Simulation summary

- orthorhombic In1 S5 Sr2 Ti1 [#36]: r2SCAN meta-GGA width of the magnon spectrum 58 meV